Task: estimate the r2SCAN+rVV10 result for monoclinic Ce2NI3 (C2/m).
Answer: formation energy -1.72 eV per atom

Q: What does PET-OMat-S (machine-learned potential) give for La3Te2S (P-3m1)?
A: The lowest optical phonon at the zone centre (negative if imaginary) is 74.14 cm⁻¹.